Formula	Space group	Case	Method	Remark	Mean carrier speed at the Fermi energy [10⁵ m/s]
PdSnBi2	Cmmm	on the lattice of PdSnSb2	r2SCAN-L	doubtful	8.409